hexagonal HfTiPbN (space group P-6m2) / r²SCAN / unit-cell volume (Z = 2) 130.6 Å³
Zn3CdAl4As4O4 (space group P1) / HSE06 / volume of the conventional unit cell 273.5 Å³ / number of formula units Z 1